MgZnO2 in Pna2_1, temperature: 300 / HSE06 / lattice part of the thermal conductivity parallel to c at 300 K (Boltzmann transport theory, HSE06 hybrid DFT): 29.53 W m⁻¹ K⁻¹
antifluorite Mg2C, temperature: 300 / HSE06 / lattice part of the thermal conductivity parallel to c at 300 K (Boltzmann transport theory, HSE06 hybrid DFT): 31.49 W m⁻¹ K⁻¹
CuBe2GaS4 in I-42m, temperature: 300 / HSE06 / lattice part of the thermal conductivity parallel to c at 300 K (Boltzmann transport theory, HSE06 hybrid DFT): 17.08 W m⁻¹ K⁻¹
CaAlTiN3 in Cc, temperature: 300 / HSE06 / lattice part of the thermal conductivity parallel to c at 300 K (Boltzmann transport theory, HSE06 hybrid DFT): 18.10 W m⁻¹ K⁻¹
Be5PtTe6 in P42/mmc, temperature: 300 / HSE06 / lattice part of the thermal conductivity parallel to c at 300 K (Boltzmann transport theory, HSE06 hybrid DFT): 9.63 W m⁻¹ K⁻¹
Zr2Ta2O9 in Amm2, temperature: 300 / HSE06 / lattice part of the thermal conductivity parallel to c at 300 K (Boltzmann transport theory, HSE06 hybrid DFT): 10.22 W m⁻¹ K⁻¹